- Co2HfIn2Ni2Zr [P-4m2]: r²SCAN volume of the unit cell 123.8 Å³, number of formula units Z 1, volume per atom 15.48 Å³
- phenacite-type trigermanium tetranitride: PET-OMat-S (machine-learned potential) unit cell volume (14 atoms) 177.8 Å³
- AgGeRu2 [Fm-3m]: r²SCAN unit-cell volume (16 atoms) 231.2 Å³
- AlCoIrZr [F-43m]: MACE-MPA-0 (machine-learned potential) volume of the unit cell (Z = 4) 242.4 Å³, volume per atom 15.15 Å³
- Cl5CoLa4 [C2/m]: r²SCAN+rVV10 volume of the conventional unit cell (20 atoms) 514.2 Å³
- Ag2GeMgO4 [I-4]: r²SCAN unit cell volume (16 atoms) 219.8 Å³
- Al5Cu2Li3S10 [Pna2_1]: r²SCAN unit cell volume 1535 Å³, number of formula units Z 4
- Ga2NP [R-3m]: PET-OMAD-S (machine-learned potential) unit cell volume (hexagonal axes, Z = 3) 153.9 Å³